compound & space group & theory & result & experiment \\
\hline
MgWRh2 & #123 & r2SCAN meta-GGA & elastic shear modulus 101 GPa; tensile modulus 255 GPa; Poisson's ratio ν 0.26; volumetric mass density 11.7 g/cm3; bulk modulus under hydrostatic loading 177 GPa; A_U 0.58 & - \\
RhSbSe & Pca21 & r2SCAN meta-GGA & elastic shear modulus 75.0 GPa; tensile modulus 187 GPa; Poisson's ratio ν 0.25; volumetric mass density 8.36 g/cm3; bulk modulus under hydrostatic loading 123 GPa; A_U 0.22 & RhSbSe (pyrite-type derivative): density = 8.56 g/cm³ (298 K, ordered, X-ray density) \\
Mg(NO3)2·2H2O & #14 & r²SCAN+rVV10 & elastic shear modulus 18.7 GPa; tensile modulus 45.6 GPa; Poisson's ratio ν 0.22; volumetric mass density 2.16 g/cm3; bulk modulus under hydrostatic loading 26.7 GPa; A_U 0.78 & density = 2.0256 g/cm³ (298 K) \\
Pd5ZnS & #123 & r2SCAN meta-GGA & elastic shear modulus 51 GPa; tensile modulus 138 GPa & - \\
TlGdS2 & R-3m & r²SCAN+rVV10 & elastic shear modulus 28.7 GPa; tensile modulus 72.6 GPa; Poisson's ratio ν 0.26; volumetric mass density 6.72 g/cm3; bulk modulus under hydrostatic loading 51.2 GPa; A_U 0.64 & - \\
Ta6WBi & #200 & r2SCAN meta-GGA & elastic shear modulus 90.3 GPa; tensile modulus 236 GPa & - \\
Fe2PdSi2 & C2/m & r2SCAN meta-GGA & elastic shear modulus 62 GPa; tensile modulus 161 GPa & - \\
MnCrV4O12 & #1 & r²SCAN+U & elastic shear modulus 32.7 GPa; tensile modulus 84.6 GPa; Poisson's ratio ν 0.29; volumetric mass density 3.45 g/cm3; bulk modulus under hydrostatic loading 68.1 GPa; A_U 0.54 & - \\
Y2Ni2Cd & P4/mbm & DFT (PBEsol) & elastic shear modulus 36 GPa; tensile modulus 94 GPa & - \\
Sc6InS3 & #11 & r2SCAN meta-GGA & elastic shear modulus 34.0 GPa; tensile modulus 88.8 GPa; Poisson's ratio ν 0.31; volumetric mass density 3.86 g/cm3; bulk modulus under hydrostatic loading 75.7 GPa; A_U 1.2 & - \\
Nd2(C3H2O6)3·6H2O & #155 & r²SCAN+rVV10 & elastic shear modulus 14.8 GPa; tensile modulus 39.5 GPa; Poisson's ratio ν 0.33; volumetric mass density 2.37 g/cm3; bulk modulus under hydrostatic loading 38.2 GPa; A_U 2.1 & - \\
Ba3Mn2Ge4O14 & #5 & r²SCAN+U & elastic shear modulus 25.9 GPa; tensile modulus 71.2 GPa; Poisson's ratio ν 0.37; volumetric mass density 5.16 g/cm3; bulk modulus under hydrostatic loading 92.6 GPa; A_U 9.2 & - \\